Formula & Space group & Theory & Width of the clear window above the lowest plasmon [eV] & Width of the hyperbolic range of photon energy [eV] & Chroma C* & Lightness L* & Redness a* & Yellowness b* \\
\hline
Li$_2$Cu$_5$S$_5$ & C2, No. 5 & r2SCAN & 0.33 & 0.00 & 38 & 36 & 38 & 1 \\
KBa$_3$O$_2$ & Pmmn, No. 59 & r2SCAN & 1.23 & 0.00 & 58 & 64 & -3 & 58 \\